Computed values

DFT (r2SCAN) gives a W2NiP3(100) slab (C2/m, #12) (terminated by half a layer of Ni, with P beneath) a mean tensile surface stress (τ_11 + τ_22)/2 of 1.3 N/m.
r2SCAN+rVV10 gives the (100) surface of Sr3Pd2Sb4 (C2/m) (ending in half a plane of Sr over Sb) a mean tensile surface stress (τ_11 + τ_22)/2 of 0.6 N/m.
DFT (r2SCAN) gives a CuTaS3(001) slab (Pnma, #62) (terminated by 2 S, with Ta beneath) a mean tensile surface stress (τ_11 + τ_22)/2 of 0.5 N/m.
DFT (r2SCAN) gives a Fe5Ni7(31-2) slab (C2/m, #12) (Fe5Ni7-terminated, with Fe5Ni7 beneath) a mean tensile surface stress (τ_11 + τ_22)/2 of 2.2 N/m.
DFT (r2SCAN) predicts that the (100) surface of LaAu (Pnma) (ending in Au over La) has a mean tensile surface stress (τ_11 + τ_22)/2 of 0.3 N/m.
DFT (r2SCAN) predicts that a HoCo2Si2(103) slab (I4/mmm, #139) (Co-terminated, with Si beneath) has a mean tensile surface stress (τ_11 + τ_22)/2 of -0.1 N/m.
DFT (r2SCAN) predicts that a HoCuIn(10-10) slab (P-62m, #189) (terminated by half a layer of HoCuIn, with In beneath) has a mean tensile surface stress (τ_11 + τ_22)/2 of 0.8 N/m.
DFT (r2SCAN) predicts that a Mg2CoH5(100) slab (P4/nmm, #129) (terminated by 2 H, with Mg2CoH beneath) has a mean tensile surface stress (τ_11 + τ_22)/2 of 0.1 N/m.
DFT (r2SCAN) gives an ordered GeTe0.2Se0.8(510) slab (C2/m, #12) (Ge5TeSe4-terminated, with Ge5TeSe4 beneath) a mean tensile surface stress (τ_11 + τ_22)/2 of -0.8 N/m.
DFT (r2SCAN) gives an A15 Nb3Sn(110) slab (terminated by half a layer of Sn, with Nb beneath) a mean tensile surface stress (τ_11 + τ_22)/2 of 3.0 N/m.
DFT (r2SCAN) predicts that a Rh3Se8(02-21) slab (R-3, #148) (terminated by 3 Se, with Se beneath) has a mean tensile surface stress (τ_11 + τ_22)/2 of 1.6 N/m.
r2SCAN+rVV10 gives the (001) surface of MgZnSe2 (P-4m2) (ending in half a plane of Zn over Se) a mean tensile surface stress (τ_11 + τ_22)/2 of -0.3 N/m.
DFT (r2SCAN) gives a La2Al2Ge3(010) slab (C2/m, #12) (La2Al2Ge3-terminated, with La2Al2Ge3 beneath) a mean tensile surface stress (τ_11 + τ_22)/2 of 0.8 N/m.
DFT (r2SCAN) predicts that the (101) surface of Sc7C5 (C2/m) (ending in Sc over Sc and Sc) has a mean tensile surface stress (τ_11 + τ_22)/2 of 1.7 N/m.
DFT (r2SCAN) predicts that a Ni6ZnAl8(10-11) slab (R-3, #148) (terminated by half a layer of Zn, with Ni beneath) has a mean tensile surface stress (τ_11 + τ_22)/2 of 0.7 N/m.
DFT (r2SCAN) gives the (100) surface of Ni2CuZn3 (P4/mmm) (ending in half a plane of Ni2Cu over 3 Zn) a mean tensile surface stress (τ_11 + τ_22)/2 of 2.1 N/m.
DFT (r2SCAN) predicts that a delta′-LiAl3(110) slab (terminated by half a layer of LiAl, with 2 Al beneath) has a mean tensile surface stress (τ_11 + τ_22)/2 of 0.9 N/m.
DFT (r2SCAN) gives a Gd2CuO4(100) slab (Cmce, #64) (terminated by half a layer of CuO2, with Gd beneath) a mean tensile surface stress (τ_11 + τ_22)/2 of -0.4 N/m.
DFT (r2SCAN) predicts that the (100) surface of ScCoC2 (P4/nmm) (ending in ScCoC2 over ScCoC2) has a mean tensile surface stress (τ_11 + τ_22)/2 of 1.8 N/m.
DFT (r2SCAN) predicts that a TiRu3O8(110) slab (Immm, #71) (terminated by half a layer of Ti, with O beneath) has a mean tensile surface stress (τ_11 + τ_22)/2 of -0.6 N/m.
DFT (r2SCAN) gives the (001) surface of Ca2PdZn2 (Immm) (ending in Ca over PdZn2) a mean tensile surface stress (τ_11 + τ_22)/2 of 0.7 N/m.
DFT (r2SCAN) gives a Ni3Ir2(01-15) slab (R-3m, #166) (Ni3Ir2-terminated, with Ni3Ir2 beneath) a mean tensile surface stress (τ_11 + τ_22)/2 of 3.1 N/m.
DFT (r2SCAN) gives the (100) surface of MgPd2Cu (Fm-3m) (ending in half a plane of Pd over MgCu) a mean tensile surface stress (τ_11 + τ_22)/2 of 1.5 N/m.
r2SCAN+rVV10 predicts that a 2H-GaSb(21-30) slab (GaSb-terminated, with GaSb beneath) has a mean tensile surface stress (τ_11 + τ_22)/2 of 0.4 N/m.